Computed values

1. Sn2Pb3S2Te3 (Cm): DFT (PBEsol) lowest zone-center optical phonon frequency (negative if imaginary) 29.72 cm^-1
2. MoNiAl2 (Fm-3m), +3% biaxial strain in the (001) plane, other dimensions held: DFT (r2SCAN) lowest zone-center optical phonon frequency (negative if imaginary) 159.1 cm^-1
3. B1 calcia, -3% uniaxial strain along [110]: PET-OMat-S+D3(BJ) (machine-learned potential) lowest zone-center optical phonon frequency (negative if imaginary) 258.0 cm^-1
4. CsK2InCl6 (R3), +1% biaxial strain in the (0001) plane: DFT (r2SCAN) lowest zone-center optical phonon frequency (negative if imaginary) 39.31 cm^-1, average high-frequency dielectric constant 2.394, static refractive index n(0) averaged over directions 1.547, optical anisotropy Δn (n_e − n_o) -0.007
5. CaIn2O4 (calcium indium oxide) (Cmcm), +0.5% biaxial strain in the (100) plane: SevenNet-l3i5+D3(BJ) (machine-learned potential) lowest zone-center optical phonon frequency (negative if imaginary) 51.22 cm^-1
6. Mn2Fe3 (Fmmm), at 12 GPa: MEAM (force field) lowest zone-center optical phonon frequency (negative if imaginary) 64.58 cm^-1
7. SnS2 (tin(IV) sulfide) (Fd-3m), -2.4% uniaxial strain along [001]: DFT-LDA lowest zone-center optical phonon frequency (negative if imaginary) 57.94 cm^-1
8. AlSb (P63/mmc), -2% biaxial strain in the (0001) plane: HSEsol lowest zone-center optical phonon frequency (negative if imaginary) 101.7 cm^-1
9. KHg2InSe4 (I222): r2SCAN+D3(BJ)-ATM lowest zone-center optical phonon frequency (negative if imaginary) 38.28 cm^-1, average high-frequency dielectric constant 6.057, static refractive index n(0) averaged over directions 2.461
10. Ba2GaO3Br (P4/nmm): DFT (PBEsol) lowest zone-center optical phonon frequency (negative if imaginary) 35.94 cm^-1, average high-frequency dielectric constant 4.479, static refractive index n(0) averaged over directions 2.116, optical anisotropy Δn (n_e − n_o) -0.066
11. Ti2TaCu3 (Pmmm): DFT (PBEsol) lowest zone-center optical phonon frequency (negative if imaginary) 74.51 cm^-1, electron-phonon coupling constant λ 0.754, mean free path of electrons at 300 K 2.893 nm
12. SiC (P3m1), +3% biaxial strain in the (11-20) plane, other dimensions held: DFT (r2SCAN) lowest zone-center optical phonon frequency (negative if imaginary) 167.9 cm^-1
13. PdAu2Zn (P4mm): DFT (PBEsol) lowest zone-center optical phonon frequency (negative if imaginary) 66.35 cm^-1, phonon-limited in-plane resistivity ρ_ab at 300 K 5.081 micro-ohm cm, phonon contribution to the c-axis resistivity at 300 K 4.271 micro-ohm cm, electron-phonon coupling constant λ 0.210, mean free path of electrons at 300 K 24.01 nm
14. In3Ga3As2P4 (Pmm2): DFT (PBEsol) lowest zone-center optical phonon frequency (negative if imaginary) 44.41 cm^-1, directionally averaged lattice thermal conductivity κ_L at 300 K 18.09 W m⁻¹ K⁻¹, average κ_L at 300 K (isotopically pure) 18.28 W m⁻¹ K⁻¹
15. CaPtSiGe2 (I4mm), +1.2% biaxial strain in the (110) plane: hybrid DFT (HSE06) lowest zone-center optical phonon frequency (negative if imaginary) 103.0 cm^-1
16. ZrPdNiSn (F-43m): SevenNet-0 (machine-learned potential) lowest zone-center optical phonon frequency (negative if imaginary) 48.20 cm^-1
17. PO2 (C2): HSE06+D3(BJ) lowest zone-center optical phonon frequency (negative if imaginary) 23.29 cm^-1
18. ordered Sc0.875Ga0.125N (I4/mmm): SevenNet-l3i5+D3(BJ) (machine-learned potential) lowest zone-center optical phonon frequency (negative if imaginary) 96.22 cm^-1
19. YCuMnGe2 (I-4m2), +1.5% uniaxial strain along [110], other dimensions held: MACE-MPA-0 (machine-learned potential) lowest zone-center optical phonon frequency (negative if imaginary) 90.73 cm^-1
20. ZrVN2 (P-6): PET-MAD-S 1.6 (machine-learned potential) lowest zone-center optical phonon frequency (negative if imaginary) 202.9 cm^-1
21. YSc3O8 (Cm), -0.8% biaxial strain in the (010) plane: DFT (PBEsol) lowest zone-center optical phonon frequency (negative if imaginary) 151.2 cm^-1, average high-frequency dielectric constant 4.741, static refractive index n(0) averaged over directions 2.177
22. CoFe8Pt3 (P2/m): DFT (PBEsol) lowest zone-center optical phonon frequency (negative if imaginary) 55.93 cm^-1
23. Na2CdBr4 (Cmmm): SevenNet-l3i5 (machine-learned potential) lowest zone-center optical phonon frequency (negative if imaginary) 46.00 cm^-1
24. stannite-type Cu2HgGeS4, +0.5% biaxial strain in the (110) plane: DFT (r2SCAN) lowest zone-center optical phonon frequency (negative if imaginary) 44.19 cm^-1